Calculations on RbCeSe2 (space group No. 166) with r2SCAN+rVV10 yield a rubidium phonon band centre of 79 1/cm, a cerium phonon band centre of 110 1/cm and a selenium phonon band centre of 121 1/cm.

With r2SCAN, we obtain for alpha-BaCaAlF7 a barium phonon band centre of 98 1/cm, a calcium phonon band centre of 233 1/cm, an aluminum phonon band centre of 466 1/cm and a fluorine phonon band centre of 300 1/cm.

With r2SCAN+U, we obtain for Li2MnF5 (space group No. 15) a lithium phonon band centre of 341 1/cm, a manganese phonon band centre of 304 1/cm and a fluorine phonon band centre of 292 1/cm.

Calculations on KLiTe (space group P4/nmm) with r2SCAN+rVV10 yield a potassium phonon band centre of 108 1/cm, a lithium phonon band centre of 284 1/cm and a tellurium phonon band centre of 80 1/cm.